First-principles data

| crystal | theory | shortest distance across the interface [angstrom] | interfacial dipole [eV] |
|---|---|---|---|
| BaCu2O2 (112) with a Ta (100) overlayer | r2SCAN+rVV10 | 1.90 | 0.36 |